{"formula": "Ag3NbSe2S2", "sg": "Cmm2", "case": "at 300 K", "xc": "r²SCAN+rVV10", "lattice thermal conductivity (a) [W/(m K)]": 1.6, "lattice thermal conductivity (b) [W/(m K)]": 1.8, "lattice thermal conductivity (c) [W/(m K)]": 1.7}
{"formula": "Co(NH3)2Cl2", "sg": "C2/m", "xc": "r²SCAN+U+rVV10", "nearest neighbours (N–H) [Å]": 1.02, "nearest neighbours (Co–N) [Å]": 2.08, "nearest neighbours (H–Cl) [Å]": 2.49}
{"formula": "ZnTe–GaSb0.75P0.25 heterointerface (substrate: InAs(110))", "xc": "HSE06+SOC", "hole barrier from the first layer into the second [eV]": -0.667, "calculated first layer's gap [eV]": 1.990, "calculated second layer's gap [eV]": 0.380}
{"formula": "Hf2FeB2", "sg": "P4/mbm", "xc": "DFT (r2SCAN)", "net magnetic moment [μB per atom]": 0.00}